| formula | symmetry | method | result |
|---|---|---|---|
| Ti3TeO5 | P31m | SCAN+rVV10 | unit-cell volume 149.6 Å³; number of formula units Z 1 |
| antiperovskite Ca3PbO | Pm-3m | LDA | unit cell volume (Z = 1) 106.1 Å³; volume per atom 21.22 Å³ |
| TiMo2Al9 | Fmmm | HSE06 | conventional cell volume 720.2 Å³; number of atoms in the cell 48; volume per atom 15.00 Å³ |
| In2GaAlSb2P2 | P1 | PBEsol | unit cell volume 213.4 Å³; number of atoms in the cell 8; volume per atom 26.68 Å³ |
| galena (PbS) | Fm-3m | r²SCAN | unit cell volume (8 atoms) 213.2 Å³ |
| Na3BaLaO4 | P2_1/m | r²SCAN | unit cell volume 309.2 Å³; number of formula units Z 2 |
| CsNaTe | Pnma | r²SCAN+rVV10 | unit cell volume 453.7 Å³; number of atoms in the cell 12; volume per atom 37.81 Å³ |
| Sr3Bi2Si3O12 | P-3 | HSEsol | unit cell volume 588.8 Å³; number of atoms in the cell 40 |
| BaFeZnGa2 | P4/mmm | r²SCAN | unit cell volume (5 atoms) 108.2 Å³ |
| HfReS2Te2 | P3m1 | r²SCAN+rVV10 | conventional cell volume (Z = 1) 142.5 Å³ |
| Ca3CCl | P3m1 | r²SCAN | volume of the conventional unit cell (5 atoms) 127.0 Å³ |
| LiGd2MnO6 | P2_1/c | PBE | cell volume V (20 atoms) 222.6 Å³ |